First-principles data

According to PET-OMat-S (machine-learned potential), Ni₂TiSi₆ (P-3m1) has a cell volume (9 atoms) of 129.3 Å³.
According to PBEsol, TaNb5P6 (R3) has a cell volume (hexagonal axes) of 676.0 Å³ and a number of formula units Z of 3.
At the LDA level, MgZrCuZn (F-43m) shows a cell volume (16 atoms) of 253.4 Å³.
At the rigid-ion Morse (force field) level, Mg4Sn2SiGeO12 (R3) shows a cell volume (hexagonal axes, 60 atoms) of 612.8 Å³.
According to PET-OMat-S (machine-learned potential), Zr₄As₅P₃ (Pm) has a cell volume of 221.4 Å³ and a number of formula units Z of 1.
According to PBE, CdPb₂F₆ (I4/mmm) has a cell volume (18 atoms) of 292.5 Å³ and a volume per atom of 16.25 Å³.
At the SCAN level, AlInAsSb (P4/mmm) shows a cell volume of 92.28 Å³ and a number of atoms in the cell of 4.
At the PET-OMat-S (machine-learned potential) level, VBGe₂ (R3m) shows a cell volume (hexagonal axes, Z = 3) of 170.3 Å³.